Calculated properties

Task: estimate the r2SCAN+rVV10 result for Y4MgSe7 (Cm, No. 8).
Answer: formation energy relative to the convex hull 15 meV atom⁻¹, cohesion energy 5.23 eV per atom and mass density 5.18 g/cm3

Task: estimate the r2SCAN meta-GGA result for BaAlF5 (P2_12_12_1, No. 19) (at a temperature of 600 K).
Answer: lattice thermal conductivity (κl) along [100] 1.2 W/m·K, lattice thermal conductivity along the b axis 0.97 W/m·K and lattice thermal conductivity κl in the c direction 1.0 W/m·K

Q: What does r2SCAN meta-GGA give for BaHgO2 (P6_3/mmc, No. 194) (remark: without LO-TO splitting)?
A: The highest optical phonon frequency at Γ is 708 cm⁻¹.

Q: What does HSE06 hybrid DFT give for La2Ti3O9 (11-1) (C2/m, No. 12) (terminated by half a plane of O, with LaTi2O2, 4 O and La2Ti2O2 beneath, from the bulk band edges)?
A: The surface EA is 4.0 eV.

Task: estimate the r2SCAN meta-GGA result for the 193Ir Mössbauer effect in K2Ir(NH3)Cl5 (Pnma, No. 62).
Answer: Ir Mössbauer isomer shift with respect to iridium metal -1.87 mm/s

Q: What does r2SCAN+U+rVV10 give for KTlCoCl4 (P2_1/m, No. 11)?
A: The spacing between the uppermost valence band and the next one of like spin is 0.00 eV.

Q: What does HSE06 with spin–orbit coupling give for p-type carriers in Sr2ZrGeO6 (Fm-3m, No. 225)?
A: The thermopower at 300 K for a doping level of 1e+18 cm⁻³ is 712 μV/K, the thermopower at 300 K for a doping level of 1e+19 cm⁻³ is 514 μV/K, the thermopower at 300 K for a doping level of 1e+20 cm⁻³ is 320 μV/K and the thermopower at 300 K for a doping level of 1e+21 cm⁻³ is 144 μV/K.

Q: What does r2SCAN meta-GGA give for Ca3Ag7Ga2 (R-3m, No. 166) (remark: metallic, and in good metals electrons carry most of the heat)?
A: The bulk/shear modulus ratio is 4.24, the longitudinal acoustic velocity is 3.62 km s⁻¹, the transverse elastic wave velocity vt is 1.54 km s⁻¹, the vm is 1.74 km s⁻¹, the Debye temperature is 188 K and the minimum lattice thermal conductivity is 0.49 W/m·K.

Q: What does HSE06 hybrid DFT give for Ag8V7TcF48 (P-1)?
A: The computed Eg is 1.4 eV.

Q: What does MS1 give for AlGe2Sb (I-42d)?
A: The computed Eg is 0.5 eV.

Q: What does r2SCAN meta-GGA give for BaAu3 (Pmmm, No. 47)?
A: The Ba-site Vzz is 3.96 ×10²¹ V/m², the asymmetry parameter η of the Ba EFG tensor is 0.73, the absolute value of eQV_zz/h at the barium nucleus is 22.6 MHz and the highest NQR transition frequency for Ba is 12.3 MHz.

Q: What does r2SCAN meta-GGA give for Mg3Au6In (P2_1/m, No. 11)?
A: The maximum ρλ over the transport axes is 18.2 ×10⁻¹⁶ Ω m².

Task: estimate the r2SCAN+rVV10 result for TaN(10-11) [P-62m] on top of orthorhombic W2C(101).
Answer: work per unit area to separate the interface into two free surfaces 3.54 J m⁻², closest atomic contact across the interface 2.05 Å and contact potential difference V_CPD -0.46 eV

Q: What does r2SCAN+U+rVV10 give for Mn2Sb3O6Cl (P2/c, No. 13)?
A: The E_exf per unit area is 18.9 meV/Å^2, the exfoliation energy E_exf is 32 meV atom⁻¹, the IE (monolayer) is 4.72 eV and the electron affinity of the monolayer is 2.01 eV.

Q: What does WC give for ordered CoAl0.75Ga1.25 (P-43m, No. 215) (remark: doubtful: it includes the strain energy of another functional's geometry)?
A: The energy relative to the composition-weighted average of CoAl2 and CoGa2 in their Fm-3m forms is -3.410 meV atom⁻¹.

Task: estimate the r2SCAN+rVV10 result for orthorhombic BiSbSe3.
Answer: mh* along the heaviest direction 2.74 m0, splitting between the top two valence bands at the VBM 0.02 eV, minimum splitting between the top two valence bands near the VBM 0.00 eV and abs(Ev↑ − Ev↓) 0.00 eV

Q: What does r2SCAN meta-GGA give for perovskite PbRuO3 (001) (Pnma, No. 62)?
A: The specific surface energy is 0.9 J m⁻².

Task: estimate the r2SCAN meta-GGA result for HfPd7P2 (I4/mmm, No. 139).
Answer: Hf-site Vzz -1.39 ×10²¹ V/m², asymmetry parameter η of the Hf EFG tensor 0.00, absolute value of eQV_zz/h at the hafnium nucleus 113 MHz, highest NQR transition frequency for Hf 24.3 MHz, P-site Vzz 2.11 ×10²¹ V/m² and asymmetry parameter η of the P EFG tensor 0.00

Q: What does r2SCAN meta-GGA give for Rb3TaH8 (C2/c, No. 15)?
A: The computed smallest valence-to-conduction band separation at the same k-point is 2.85 eV and the computed band gap including spin-orbit coupling is 2.83 eV.

Q: What does HSE06 with spin–orbit coupling give for the Hg0.5625Zn0.4375Se/Hg0.6875Mg0.3125S heterojunction on InP(001)?
A: The CBO (Hg0.6875Mg0.3125S − Hg0.5625Zn0.4375Se) is 0.119 eV, the VBO (Hg0.5625Zn0.4375Se − Hg0.6875Mg0.3125S) is 0.491 eV, the computed Eg(Hg0.5625Zn0.4375Se) is 0.690 eV and the computed Eg(Hg0.6875Mg0.3125S) is 1.300 eV.

Task: estimate the SevenNet-0 (machine-learned potential) result for Ni5Cu3 (R-3m, No. 166).
Answer: lowest zone-center optical phonon frequency (negative if imaginary) 113.6 cm⁻¹

Q: What does mBEEF give for FeCoSe3 (Cmc2_1, No. 36) (remark: doubtful)?
A: The electronic density of states near the Fermi level (within about 0.2 eV) is 0.350 states/eV per atom.

Q: What does r2SCAN meta-GGA give for Ba3CaO4 (Amm2)?
A: The formation energy from the elements is -2.8 eV per atom.

Q: What does BEEF-vdW give for cubic pyrochlore Gd2Pt2O7?
A: The net spin moment is 0.0 μB/atom.

Task: estimate the r2SCAN meta-GGA result for SrIrZnGa (R3m, No. 160).
Answer: orbital-resolved DOS at EF for Sr 4d (eV⁻¹ per Sr atom) 0.35, orbital-resolved DOS at EF for Ir 5d (eV⁻¹ per Ir atom) 0.40, orbital-resolved DOS at EF for Zn 3d (eV⁻¹ per Zn atom) 0.011, orbital-resolved DOS at EF for Ga 4s (eV⁻¹ per Ga atom) 0.037 and orbital-resolved DOS at EF for Ga 4p (eV⁻¹ per Ga atom) 0.50

Task: estimate the r2SCAN meta-GGA result for InGaBP3 (Imm2, No. 44).
Answer: formation energy from the elements -0.2 eV per atom

Task: estimate the r2SCAN meta-GGA result for YCu6Al6 (Immm, No. 71).
Answer: average volume per atom 14 A^3/atom

Task: estimate the r2SCAN meta-GGA result for Mg3PdAu2 (P4/mmm, No. 123).
Answer: mean interband ε″ (800–2500 nm) 30

Q: What does GGA-PBEsol give for BaNbBiO6 (P312, No. 149) (remark: without LO-TO splitting)?
A: The highest optical phonon frequency at Γ is 674 cm⁻¹.

Q: What does r2SCAN meta-GGA give for Sc5ZrN6 (C2/m, No. 12)?
A: The modulus of elasticity in shear is 173 GPa and the Young's modulus is 412 GPa.

Q: What does r2SCAN meta-GGA give for ordered In0.4Ga0.6 (R-3m, No. 166)?
A: The mass density is 6.78 g/cm3, the cohesion energy is 2.57 eV per atom and the electronic density of states at the Fermi level N(EF) is 0.40 per eV per atom.

Task: estimate the r2SCAN+rVV10 result for BaTi4Se8 (R-3m, No. 166).
Answer: incompressibility 36 GPa